Simulation summary

GGA-PBE run on monoclinic Fe₂Ti₃Ta₂O₁₃ (Pm) finished: calculated VBM–CBM gap = 0.0 eV
G0W0 with spin-orbit coupling run on cubic rubidium hexafluoronickelate(IV) (Rb₂NiF₆) (Fm3̄m) finished: calculated VBM–CBM gap = 5.9 eV